{"formula": "MgAl2S4", "sg": "I-4", "case": "temperature: 300", "xc": "hybrid DFT (HSE06)", "κ_L along c at room temperature (HSE06, phonon BTE) [W m-1 K-1]": 15.51}
{"formula": "non-crystalline La40O60", "case": "N_O defect, site-averaged", "xc": "DFT (r2SCAN)", "remark": "the same calculation in HSE06 failed its lab check; a learned potential made the glass", "(+1/0) thermodynamic transition level above the valence band edge [eV]": 1.71, "(0/−1) thermodynamic transition level above the valence band edge [eV]": 1.31, "(+1/−1) thermodynamic transition level above the valence band edge [eV]": 1.51}
{"formula": "Ba2PdCuP2", "sg": "P-6m2", "xc": "DFT (r2SCAN)", "imaginary part of the dielectric constant due to interband transitions at 0.5 eV": 8.5, "imaginary part of the dielectric constant due to interband transitions at 0.75 eV": 5.0, "imaginary part of the dielectric constant due to interband transitions at 1 eV": 14, "imaginary part of the dielectric constant due to interband transitions at 1.25 eV": 6.8, "imaginary part of the dielectric constant due to interband transitions at 1.5 eV": 4.7, "imaginary part of the dielectric constant due to interband transitions at 2 eV": 6.9}
{"formula": "Be4PaN4", "sg": "I4/m", "xc": "hybrid DFT (HSE06)", "calculated E_gap [eV]": 0.53}